Simulation summary

Crystal, Method, Remark, Result
monolayer WS2 on 1T-TaS2, r2SCAN+rVV10 with HSE06 band edges, "this method failed a lab check: a barrier's change between two contacts, against spectra", electron barrier 1.402 eV; hole barrier 0.665 eV
P4₂/nmc HfO₂ (001) contacted by P4/mmm NbIr (110), r2SCAN+rVV10 with HSE06 band edges, this method failed a lab check: a barrier's change between two metals on one substrate, electron barrier 1.20 eV; hole barrier 5.10 eV
Ta₂O₅ (100) (B-type pentoxide type) with a Co (0001) overlayer, r2SCAN+rVV10 with HSE06 band edges, -, electron barrier 1.00 eV
P4₃2₁2 Y₂Ge₂O₇ (101) contacted by Pbam Y₄C₅ (010), r2SCAN+rVV10 with HSE06 band edges, this method failed a lab check: a barrier's change between two metals on one substrate, electron barrier 1.00 eV; hole barrier 4.83 eV